Simulation summary

Crystal  Space group  Functional  Result
ordered Na0.75Li0.25F  Pm-3m  PBEsol  unit cell volume (8 atoms) 92.75 Å³
CaNi2AlO6  C2  r²SCAN+rVV10  cell volume (Z = 2) 223.4 Å³
CuBiCl4  Cmmm  SevenNet-l3i5 (machine-learned potential)  volume of the unit cell 331.6 Å³; number of atoms in the cell 12
HfNb3C2P2  P3m1  MACE-MPA-0 (machine-learned potential)  volume of the conventional unit cell 112.0 Å³; number of atoms in the cell 8; volume per atom 13.99 Å³
Al3GaP2As2  Fmm2  PBE  unit cell volume (32 atoms) 709.7 Å³
TiFeNiZn  F-43m  r2SCAN  volume of the unit cell 193.6 Å³; number of atoms in the cell 16; volume per atom 12.10 Å³
SnBr2I2  C2/c  r²SCAN+D3(BJ)  unit cell volume (20 atoms) 830.4 Å³
CaBiO(CO3)F  Pca2_1  r2SCAN  volume of the conventional unit cell (32 atoms) 394.9 Å³
Fe3GaAl2  P4/mmm  LDA  unit cell volume (Z = 1) 67.47 Å³
Hg3ZrSe2Br6  P-3m1  r²SCAN+rVV10  unit cell volume (Z = 1) 380.3 Å³; volume per atom 31.69 Å³
MnGeS3  C2221  r2SCAN  cell volume V (20 atoms) 464.6 Å³
Ti2Ta2NbRu5  P4/mmm  PBEsol  conventional cell volume 150.0 Å³; number of atoms in the cell 10
KCuSb2Se4  Cmcm  r²SCAN+rVV10  conventional cell volume 825.6 Å³; number of atoms in the cell 32
Cu3TaSe4  P-43m  TM  cell volume V 170.4 Å³; number of formula units Z 1
cubic MgZrF6  -  r2SCAN  cell volume V (32 atoms) 508.2 Å³
NbZrS2Te2  P2/m  r²SCAN+D3(BJ)  volume of the unit cell (6 atoms) 147.9 Å³
Ba4P  Cm  r²SCAN+rVV10  unit cell volume (Z = 2) 488.4 Å³
hcp Ag  P63/mmc  HSE06  cell volume 35.61 Å³; number of atoms in the cell 2; volume per atom 17.80 Å³
RuIrW2O10  Cm  PET-OMat-S (machine-learned potential)  unit-cell volume 378.2 Å³; number of atoms in the cell 28
GaSe  P-6m2  r²SCAN+D3(BJ)  unit cell volume 196.3 Å³; number of atoms in the cell 8; volume per atom 24.54 Å³
Ti3Ru2Pd2  I4/mmm  r2SCAN  unit cell volume (Z = 2) 206.8 Å³
PmErIn2Te4  R-3m  r2SCAN  cell volume V (hexagonal axes) 825.4 Å³; number of atoms in the cell 24
Ca4H3F5  P-43m  PBEsol+D3  volume of the conventional unit cell 156.1 Å³; number of atoms in the cell 12
Zn4Se5O3  P-43m  r2SCAN  unit cell volume (12 atoms) 203.0 Å³